DFT results

Formula & Symmetry & Theory & Remark & ΘCW [K] & measured \\
\hline
Cs2Hg2NiBr8 & P-1 & r²SCAN+U+rVV10 & - & -13 & - \\
CsRu(SO4)2 & R-3 & r2SCAN & - & -4.8 & - \\
MgGeIrO6 & P-31c & r2SCAN & - & -532 & - \\
Mn6(PO4)4·H2O & Cc & r²SCAN+U & - & -45 & - \\
GdCl2F & C2/c & r2SCAN & - & -0.15 & - \\
RhV2S4 & C2/m & r2SCAN & - & -283 & - \\
C26H36CoN2O14 & P-1 & r²SCAN+rVV10 & - & -0.15 & - \\
Ba2CrTaS6 & R-3m & r2SCAN & - & -148 & - \\
AgCu5Cl12 & P-1 & r²SCAN+U+rVV10 & - & 30 & - \\
CaCo2SbN & Cmcm & r2SCAN & The state that began with all its spins parallel has lost its moments, and lies 41 meV per spin above this order in r2SCAN, which is far less than parallel spins do in the model. So its spins don't follow the model, and none of these values can be relied on & -1040 & - \\
K3Li2NbF9 & P-3m1 & r2SCAN & - & -0.54 & - \\
Cs3RbRu2O8 & P-3m1 & r2SCAN & - & -15 & - \\
Cs2KCrF6 & Fm-3m & r²SCAN+U & - & -0.65 & - \\
AlTaVO6 & P4_2nm & r²SCAN+U & - & -5.8 & - \\
V5Ga4 & P6_3/mcm & r2SCAN & - & -1780 & - \\
Rb2GdInO4 & P-3m1 & r2SCAN & - & -26 & - \\
hexagonal CsNiF3 & P6_3/mmc & r²SCAN+U & - & 23 & Curie-Weiss temperature = 22 K (2H, Curie-Weiss fit, 70-300 K) \\
Fe(H2PO2)3 & R-3 & r²SCAN+rVV10 & - & -15 & - \\
FeW(PO4)2 & P2_1/m & r²SCAN+U & - & -36 & - \\
Sr2TiMoO6 & P2_1/c & r²SCAN+U & - & -64 & - \\
GdNbO4 & P2/c & r2SCAN & - & -4.6 & - \\
Cr4RhPd & F-43m & r2SCAN & With all its spins parallel, the crystal lies 30 meV per spin above this order in r2SCAN, which is far less than in the model. So its spins don't follow the model, and none of these values can be relied on & -3700 & - \\